Simulation summary

crystal	symmetry	system	method	result
monoclinic Ba4PdIn	C2/c	-	DFT-r2SCAN	energy above the hull (EAH) 53 meV atom⁻¹; cohesive energy 2.84 eV atom⁻¹; Fermi-level density of states 0.63 per eV per atom; band-structure Sommerfeld coefficient γ_band 8.88 mJ/(mol K²); mass density 4.89 g cm⁻³
orthorhombic CrFe3B2	Fmm2	-	DFT-r2SCAN	energy above the hull (EAH) 95 meV atom⁻¹; cohesive energy 5.15 eV atom⁻¹; Fermi-level density of states 0.56 per eV per atom; band-structure Sommerfeld coefficient γ_band 7.92 mJ/(mol K²); mass density 7.27 g cm⁻³
hexagonal Zr2Co12B7	P-6	-	DFT-r2SCAN	energy above the hull (EAH) 89 meV atom⁻¹; cohesive energy 5.60 eV atom⁻¹; Fermi-level density of states 0.43 per eV per atom; band-structure Sommerfeld coefficient γ_band 21.4 mJ/(mol K²); mass density 8.09 g cm⁻³
Y2PdZn3Ga4	P-4m2	-	DFT-r2SCAN	energy above the hull (EAH) 40 meV atom⁻¹; cohesive energy 3.39 eV atom⁻¹; Fermi-level density of states 0.36 per eV per atom; band-structure Sommerfeld coefficient γ_band 8.5 mJ/(mol K²); mass density 7.00 g cm⁻³
orthorhombic CaZr5O11	Cmcm	-	r2SCAN, harmonic	S_vib(298 K, r2SCAN) 347 J/(mol K); ω_max(Γ) (r2SCAN, no LO-TO splitting) 838 cm^-1; r²SCAN minimum phonon frequency (negative if imaginary, otherwise set to 0) 0 cm^-1; softest optical mode frequency at the Γ point (r2SCAN, negative for an unstable mode) 45 cm^-1; r²SCAN mean phonon frequency 345 cm^-1; zero-point energy (r2SCAN) 64.1 meV atom⁻¹
cubic Cr6PdPtN2	Fm-3m	+6.75% shear deformation between [001] and [110]	PBEsol+DMFT	electronic heat capacity coefficient 76.50 mJ/(mol K²)
orthorhombic Sr2Cu2Sn	Immm	-	DFT-r2SCAN	energy above the hull (EAH) 123 meV atom⁻¹; cohesive energy 3.26 eV atom⁻¹; Fermi-level density of states 0.26 per eV per atom; band-structure Sommerfeld coefficient γ_band 3.05 mJ/(mol K²); mass density 5.62 g cm⁻³; formation enthalpy with spin-orbit coupling -0.329 eV atom⁻¹
tetragonal TiAu2Cu	P4/mmm	-	PBEsol+DMFT	electronic heat capacity coefficient 11.592 mJ/(mol K²)
Pd3PtAs8	R-3	-	DFT-r2SCAN	energy above the hull (EAH) 0.0 meV atom⁻¹; cohesive energy 3.82 eV atom⁻¹; Fermi-level density of states 0.08 per eV per atom; band-structure Sommerfeld coefficient γ_band 2.3 mJ/(mol K²); mass density 8.46 g cm⁻³; formation enthalpy with spin-orbit coupling -0.405 eV atom⁻¹
orthorhombic ZrNbSb	Fmmm	-	PBEsol+DMFT	electronic heat capacity coefficient 4.092 mJ/(mol K²)
tetragonal V3Te2	I4/mmm	atomically thin sheet, thickness of 2 layers	PBEsol+DMFT	electronic heat capacity coefficient 11.370 mJ/(mol K²)
rhombohedral Mg4PdAg2Au	R-3m	-	DFT-r2SCAN	energy above the hull (EAH) 0.0 meV atom⁻¹; cohesive energy 2.96 eV atom⁻¹; Fermi-level density of states 0.26 per eV per atom; band-structure Sommerfeld coefficient γ_band 4.80 mJ/(mol K²); mass density 7.41 g cm⁻³; formation enthalpy with spin-orbit coupling -0.452 eV atom⁻¹
tetragonal CoGa3	P42/mnm	-	DFT-r2SCAN	heat capacity at 50 K and constant volume 32.4 J/(mol K); heat capacity at 100 K and constant volume 63.6 J/(mol K); heat capacity at 200 K and constant volume 87.2 J/(mol K); heat capacity at 298 K and constant volume 93.6 J/(mol K); heat capacity at 600 K and constant volume 98.0 J/(mol K); heat capacity at 1000 K and constant volume 99.2 J/(mol K)
tetragonal Ni4Zn (1 1 0)	I4/m	3.9 Å thick film	PBEsol+DMFT	electronic heat capacity coefficient 115.75 mJ/(mol K²)
NbSn2Se3S3	R3	-	PBEsol+DMFT	electronic heat capacity coefficient 4.869 mJ/(mol K²)
Ti3AlN	Pm-3m	-	PBEsol+DMFT	electronic heat capacity coefficient 11.960 mJ/(mol K²)